Calculated properties

With r2SCAN, we obtain for MnCoNiGe (F-43m) a unit-cell volume (Z = 4) of 193.3 Å³. Calculations on trigonal Mg$_{2}$SSe (P3m1) with WC yield a unit-cell volume of 199.1 Å³ and a number of formula units Z of 2. With SevenNet-l3i5 (machine-learned potential), we obtain for cubic Cu$_{2}$O (red copper oxide) (Fm$\bar{3}$m) a unit-cell volume (12 atoms) of 140.3 Å³ and a volume per atom of 11.69 Å³. Calculations on orthorhombic diruthenium trisilicide with HSE06+D3 yield a unit-cell volume (40 atoms) of 522.0 Å³. Calculations on tetragonal Cs$_{2}$S (dicesium sulfide) (P4$_{2}$/mnm) with PBEsol+D3(BJ) yield a unit-cell volume of 290.6 Å³, a number of atoms in the cell of 6 and a volume per atom of 48.43 Å³. With r2SCAN, we obtain for monoclinic BaAg$_{2}$GeF$_{8}$ (P2/m) a unit-cell volume of 183.8 Å³ and a number of atoms in the cell of 12. Calculations on monoclinic Hf$_{4}$Te$_{3}$Se (C2) with HSE06 yield a unit-cell volume (16 atoms) of 357.3 Å³. With PBE, we obtain for trigonal ZnHgSeTe (P3m1) a unit-cell volume of 119.9 Å³ and a number of formula units Z of 1.